rigid-ion Morse (force field) predicts that 2H-CuO2Sc in P63/mmc has a cell volume V (8 atoms) of 101.8 Å³.
DFT-PBEsol predicts that O3ZnZr in R-3 has a cell volume V (hexagonal axes) of 347.3 Å³, a number of atoms in the cell of 30 and a volume per atom of 11.58 Å³.
TM gives O6Si2Ti in P-31m a cell volume V of 78.34 Å³ and a number of atoms in the cell of 9.
PET-OMat-S (machine-learned potential) gives Cd3S2Se in P3m1 a cell volume V (Z = 1) of 164.2 Å³.